Calculated properties

SrLaAl4 (#216)
functional: r2SCAN meta-GGA
elastic constant C11: 123 GPa
elastic constant C12: 29.8 GPa
elastic constant C44: 42.4 GPa

ordered W0.5Mo0.5S2 (#8), freestanding sheet, 1-layer
functional: HSE06+D3
energy of cleavage: 0.3 J/m^2

amorphous Si95B5 oxynitride with 20% N
functional: r2SCAN+rVV10
remark: a learned potential made the glass; the cells have voids
speed of sound (longitudinal): 6.55 km s⁻¹
shear wave speed: 3.92 km s⁻¹

TiRhSi (Pnma)
functional: r2SCAN meta-GGA
electric field gradient Vzz at Si: 1.06 ×10²¹ V/m²
ηQ(Si): 0.13

Sr2Pd3O8 (#12), 300 K
functional: r2SCAN meta-GGA
lattice thermal conductivity along the a axis within a single 100 nm grain: 5.1 W/m-K
b-axis lattice thermal conductivity of a single 100 nm grain: 7.8 W/m-K
lattice thermal conductivity along the c axis within a single 100 nm grain: 7.9 W/m-K

Na2NpO3 (#12)
functional: r2SCAN shifted to the HSE06 gap
direct absorption onset at α = 1 μm⁻¹: 3.36 eV
computed absorption onset energy minus bandgap: 0.02 eV
direct absorption onset at α = 10 μm⁻¹: 3.44 eV
direct contribution to the absorption coefficient at 589 nm: 0.00 per μm
theoretical maximum power conversion efficiency of a 0.5 μm thick solar cell from direct absorption: 1.9 %

calcium zinc oxysulfide (#62)
functional: r2SCAN meta-GGA
hole effective mass along the b axis: 0.29 m_0
hole effective mass along [001]: 1.5 m_0
a-axis hole effective mass: 2.9 m_0

Cs2Rb2Mg3Br4Cl6 (Cmce)
functional: r2SCAN meta-GGA
shear modulus of elasticity: 9 GPa
Young's modulus E: 24 GPa

Ta2Cr2CoNi (#38)
functional: r2SCAN meta-GGA
electric field gradient Vzz at Co: -3.03 ×10²¹ V/m²
ηQ(Co): 0.46
size of the Co NMR quadrupolar coupling CQ: 30.8 MHz
highest nuclear quadrupole resonance frequency of cobalt: 6.45 MHz
electric field gradient Vzz at Ni: 1.14 ×10²¹ V/m²
ηQ(Ni): 0.47

AgSnO(PO4) (#15), Sn vacancy (V_Sn)
functional: r2SCAN with HSE06 band edges
remark: further charges may be stable
number of unpaired electrons (q = -2): 0.00
number of unpaired electrons (q = -3): 1

anti-Ruddlesden-Popper Ca4Sb2O (I4/mmm), La on Ca's site, site 4e at 0 0 0.17, in the growth that favours it most
functional: r2SCAN+rVV10 with HSE06 band edges
formation energy E_f of the defect with charge +1 for a Fermi level at the top of the valence band: -1.04 eV
formation energy E_f of the defect with charge 0 for a Fermi level at the top of the valence band: 0.49 eV

As2Se3 (R-3m), +3.6% biaxial strain in the (0001) plane, other dimensions held
functional: LAK
computed Eg: 0.5 eV
measured: unstrained As2Se3 (amorphous): optical gap 1.8 eV (300 K, optical absorption)

rock-salt silver(I) bromide
functional: HSEsol
ion-clamped dielectric constant: 5.15
measured: electronic permittivity 4.62 (NaCl type)

Ba3Cu2Si4 (#12)
functional: r2SCAN meta-GGA
ρ × λ (worst axis): 42.1 ×10⁻¹⁶ Ω m²

Nb3B2 (#127), (221) facet
functional: r2SCAN meta-GGA
surface energy per unit area: 3.2 J/m^2

Ir3Ga2S2 (#166)
functional: r2SCAN+rVV10
E_f: -0.3 eV atom⁻¹

Li3NpSn2S6 (#12)
functional: r2SCAN meta-GGA
S 3p orbital occupancy per atom: 4.7
centre of gravity of the occupied S 3p states with respect to the Fermi energy: -3.09 eV

Sr2LaWO6 (#12), (001)-plane biaxial strain: +1%
functional: r2SCAN meta-GGA
maximum first-shell W–neighbour separation r_max: 1.982 angstrom
out-of-plane strain normal to (001): -1.072 %

SrCaCu (#71)
functional: r2SCAN meta-GGA
mean net atomic charge of Sr from Bader analysis: 1.08 e
mean net atomic charge of Ca from Bader analysis: 0.67 e
mean net atomic charge of Cu from Bader analysis: -1.75 e

Li2BaSe2 (#139)
functional: HSE06 hybrid DFT
ρ: 4.493 g/cm3
average distance from each atom to its closest neighbor: 2.736 angstrom
a-axis length: 4.118 angstrom
cell length c: 13.47 angstrom
average Se-site bond length (4 nearest neighbors): 2.557 angstrom

ordered Hg0.25Zn0.75O (#31), free carriers (electrons)
functional: HSE06+SOC
Seebeck coefficient (1e+18 cm⁻³ doping, 900 K): -430 μV/K
Seebeck coefficient (1e+19 cm⁻³ doping, 900 K): -238 μV/K
Seebeck coefficient (1e+20 cm⁻³ doping, 900 K): -90 μV/K

Al7BN8 (Cm), P on Al's site, site 4b at 0.26 0.25 0.51, in the growth that favours it most
functional: r2SCAN with HSE06 band edges
remark: further charges may be stable
formation energy E_f of the defect with charge +2 for a Fermi level at the top of the valence band: -5.38 eV
formation energy E_f of the defect with charge -2 for a Fermi level at the top of the valence band: 11.78 eV

Tl6WO12 (R-3)
functional: r2SCAN meta-GGA
total magnetic moment per atom: 0.0 μ_B/atom

magnesium orthovanadate (#166), H interstitial (H_i)
functional: DD-RSH-CAM
(+1/0) donor level above the valence band: 3.00 eV
(+1/0) donor level below the conduction band: 3.92 eV